Computed values

Task: estimate the DFT (r2SCAN) result for a (10-10) slab of Mg5Cu (space group P-62m) (9.2 Å film).
Answer: ⟨dNN⟩ 2.926 angstrom, slab thickness between the outermost nuclei 7.612 angstrom and separation of the closest pair of atoms 2.893 angstrom

Q: What does DFT-PBEsol give for Ni3Tl2SeS (space group R3m) (on the lattice of Pd3Tl2SeS)?
A: The ⟨dNN⟩ is 2.384 angstrom and the average of the 2 shortest interatomic distances from the Ni site is 2.223 angstrom.

Task: estimate the hybrid DFT (HSE06) result for a (0 0 1) slab of Mg3SSe2 (space group Immm) (11.4 Å film).
Answer: ⟨dNN⟩ 2.583 angstrom, slab thickness between the outermost nuclei 9.751 angstrom and separation of the closest pair of atoms 2.454 angstrom

Task: estimate the DFT (r2SCAN) result for the (100) surface of IrPtNi2Al4 (space group I4mm) (4.1 Å film).
Answer: ⟨dNN⟩ 2.490 angstrom, slab thickness between the outermost nuclei 2.201 angstrom and separation of the closest pair of atoms 2.439 angstrom

Q: What does DFT (r2SCAN) give for Au2Ge (space group Fm-3m) (on the lattice of Au2Si)?
A: The ⟨dNN⟩ is 2.591 angstrom and the average of the 8 shortest interatomic distances from the Ge site is 2.591 angstrom.

Q: What does hybrid DFT (HSE06) give for a (11-20) slab of HgZn2S2Se (space group R3m) (5.9 Å film)?
A: The ⟨dNN⟩ is 2.355 angstrom, the slab thickness between the outermost nuclei is 4.746 angstrom and the separation of the closest pair of atoms is 2.268 angstrom.

Q: What does DFT (r2SCAN) give for MgO (space group Fm-3m) (+1.5% uniaxial strain along [111], other dimensions held)?
A: The ⟨dNN⟩ is 2.108 angstrom, the distance from magnesium to the closest atom in its first coordination shell is 2.108 angstrom and the longest Mg–neighbour distance in the first coordination sphere is 2.108 angstrom.

Q: What does DFT (r2SCAN) give for a (11-20) slab of YGaGe (space group P3m1) (4.1 Å film)?
A: The ⟨dNN⟩ is 2.705 angstrom, the slab thickness between the outermost nuclei is 2.631 angstrom and the separation of the closest pair of atoms is 2.521 angstrom.

Q: What does DFT (r2SCAN) give for a (1 0 0) slab of BaPdSiGe2 (space group I4mm) (9.0 Å film)?
A: The ⟨dNN⟩ is 2.679 angstrom, the slab thickness between the outermost nuclei is 7.093 angstrom and the separation of the closest pair of atoms is 2.449 angstrom.

Q: What does DFT (r2SCAN) give for OsTlBr6 (space group R-3m) (+1.5% uniaxial strain along [11-20], other dimensions held)?
A: The ⟨dNN⟩ is 2.591 angstrom, the distance from bromine to the closest atom in its first coordination shell is 2.468 angstrom and the longest Br–neighbour distance in the first coordination sphere is 2.468 angstrom.

Task: estimate the DFT (r2SCAN) result for the (110) surface of V4CrMn (space group P4/mmm) (4.1 Å film).
Answer: ⟨dNN⟩ 2.278 angstrom, slab thickness between the outermost nuclei 1.900 angstrom and separation of the closest pair of atoms 2.251 angstrom

Q: What does DFT (r2SCAN) give for the (110) surface of HfPdNi (space group I4mm) (11.6 Å film)?
A: The ⟨dNN⟩ is 2.581 angstrom, the slab thickness between the outermost nuclei is 9.257 angstrom and the separation of the closest pair of atoms is 2.514 angstrom.

Q: What does DFT-PBEsol give for a (0001) slab of Fe9PtPd2 (space group P-3m1) (6.4 Å film)?
A: The ⟨dNN⟩ is 2.554 angstrom, the slab thickness between the outermost nuclei is 4.356 angstrom and the separation of the closest pair of atoms is 2.536 angstrom.

Q: What does DFT (r2SCAN) give for hexagonal-diamond germanium (space group P63/mmc) (+2.4% biaxial strain in the (11-20) plane, other dimensions held)?
A: The ⟨dNN⟩ is 2.481 angstrom, the distance from germanium to the closest atom in its first coordination shell is 2.481 angstrom and the longest Ge–neighbour distance in the first coordination sphere is 2.522 angstrom.

Q: What does DFT (r2SCAN) give for a (0 0 1) slab of WPt2 (space group Cmcm) (9.0 Å film)?
A: The ⟨dNN⟩ is 2.661 angstrom, the slab thickness between the outermost nuclei is 6.866 angstrom and the separation of the closest pair of atoms is 2.594 angstrom.

Q: What does HSE06+D3 give for LaOBr (lanthanum oxybromide) (space group P4/nmm) (on the lattice of YOBr)?
A: The ⟨dNN⟩ is 2.602 angstrom and the average of the 4 shortest interatomic distances from the La site is 2.314 angstrom.

Q: What does r2SCAN+rVV10 give for Pb5SnS5Te (space group P3m1) (-3% biaxial strain in the (11-20) plane, other dimensions held)?
A: The ⟨dNN⟩ is 2.896 angstrom, the distance from sulfur to the closest atom in its first coordination shell is 2.868 angstrom and the longest S–neighbour distance in the first coordination sphere is 3.065 angstrom.

Q: What does hybrid DFT (HSE06) give for the (10-10) surface of NaN3 (space group R-3m) (10.5 Å film)?
A: The ⟨dNN⟩ is 1.463 angstrom, the slab thickness between the outermost nuclei is 9.852 angstrom and the separation of the closest pair of atoms is 1.146 angstrom.

Q: What does DFT (r2SCAN) give for the (001) surface of Nb3CN2 (space group Immm) (18.8 Å film)?
A: The ⟨dNN⟩ is 2.148 angstrom, the slab thickness between the outermost nuclei is 17.32 angstrom and the separation of the closest pair of atoms is 2.052 angstrom.

Task: estimate the DFT-PBEsol result for a (10-10) slab of Mg3RhPt2In3 (space group P-62m) (13.3 Å film).
Answer: ⟨dNN⟩ 2.710 angstrom, slab thickness between the outermost nuclei 11.56 angstrom and separation of the closest pair of atoms 2.654 angstrom

Q: What does hybrid DFT (HSE06) give for Na2SiMoN4 (space group I-4) (+4.5% biaxial strain in the (001) plane, other dimensions held)?
A: The ⟨dNN⟩ is 1.992 angstrom, the distance from molybdenum to the closest atom in its first coordination shell is 1.847 angstrom and the longest Mo–neighbour distance in the first coordination sphere is 1.847 angstrom.

Q: What does hybrid DFT (HSE06) give for Pb2SeS (space group P4/mmm) (+3% shear strain between [001] and [110])?
A: The ⟨dNN⟩ is 3.036 angstrom, the distance from lead to the closest atom in its first coordination shell is 3.036 angstrom and the longest Pb–neighbour distance in the first coordination sphere is 3.038 angstrom.

Q: What does DFT (r2SCAN) give for TaVPt8 (space group Cmmm) (on the lattice of ZrTaPt8)?
A: The ⟨dNN⟩ is 2.769 angstrom and the average of the 12 shortest interatomic distances from the V site is 2.768 angstrom.

Q: What does DFT (r2SCAN) give for Mn2P (dimanganese phosphide) (space group I4/mcm) (+1.2% shear strain between [001] and [110])?
A: The ⟨dNN⟩ is 2.256 angstrom, the distance from phosphorus to the closest atom in its first coordination shell is 2.254 angstrom and the longest P–neighbour distance in the first coordination sphere is 2.403 angstrom.

Q: What does DFT (r2SCAN) give for AlB3P4 (space group Cm) (+1.6% biaxial strain in the (010) plane, other dimensions held)?
A: The ⟨dNN⟩ is 2.036 angstrom, the distance from phosphorus to the closest atom in its first coordination shell is 1.961 angstrom and the longest P–neighbour distance in the first coordination sphere is 2.329 angstrom.

Q: What does DFT (r2SCAN) give for a (1 0 1) slab of ZrTa5Nb4 (space group P4/mmm) (9.7 Å film)?
A: The ⟨dNN⟩ is 2.760 angstrom, the slab thickness between the outermost nuclei is 8.703 angstrom and the separation of the closest pair of atoms is 2.632 angstrom.

Task: estimate the DFT (r2SCAN) result for SrCaPd2CuGe3 (space group P1) (+2% uniaxial strain along [001], other dimensions held).
Answer: ⟨dNN⟩ 2.656 angstrom, distance from copper to the closest atom in its first coordination shell 2.404 angstrom and longest Cu–neighbour distance in the first coordination sphere 2.449 angstrom

Task: estimate the DFT (r2SCAN) result for a (10-10) slab of Ca2Mg3Ir (space group P63/mmc) (15.3 Å film).
Answer: ⟨dNN⟩ 2.942 angstrom, slab thickness between the outermost nuclei 13.48 angstrom and separation of the closest pair of atoms 2.760 angstrom

Q: What does hybrid DFT (HSE06) give for the (100) surface of Zr3TiO8 (space group Cmmm) (10.1 Å film)?
A: The ⟨dNN⟩ is 1.957 angstrom, the slab thickness between the outermost nuclei is 9.335 angstrom and the separation of the closest pair of atoms is 1.821 angstrom.

Task: estimate the DFT (r2SCAN) result for Ni2Ge (dinickel germanide) (space group P63/mmc) (+1.6% uniaxial strain along [11-20], other dimensions held).
Answer: ⟨dNN⟩ 2.377 angstrom, distance from germanium to the closest atom in its first coordination shell 2.308 angstrom and longest Ge–neighbour distance in the first coordination sphere 2.654 angstrom

Task: estimate the DFT (r2SCAN) result for Mo3GaC2 (space group P63/mmc) (on the lattice of Nb3GaC2).
Answer: ⟨dNN⟩ 2.271 angstrom and d_avg (Mo site to first-shell neighbours) 2.176 angstrom

Task: estimate the DFT (r2SCAN) result for the (010) surface of CaAg2ZnF8 (space group C2/m) (6.9 Å film).
Answer: ⟨dNN⟩ 2.049 angstrom, slab thickness between the outermost nuclei 6.153 angstrom and separation of the closest pair of atoms 1.938 angstrom